Simulation summary

The (10-11) face of tungstia [R-3c] (terminated by a half layer of O over O and W, from the bulk band edges) was studied in DFT (r2SCAN), where its surface electron affinity (EA) equals 7.87 eV. When WO3 (P21/c) is measured, the surface electron affinity is 6.4 eV. Within hybrid DFT (HSE06), the (10-10) face of majindeite (Mo3Mg2O8) (terminated by a half layer of O over O, from the bulk band edges) is found to have a surface electron affinity (EA) of 4.15 eV. Within hybrid DFT (HSE06), the (010) face of HoNa3Cl6 [P21/c] (terminated by Cl over Cl, from the bulk band edges) (remark: 4f levels left out) is found to have a surface electron affinity (EA) of 1.83 eV. The (20-1) surface of MnCr2Se4 [C2/m] (ending in Se over Cr, from the bulk band edges) was studied in hybrid DFT (HSE06), where its surface electron affinity (EA) equals 4.46 eV.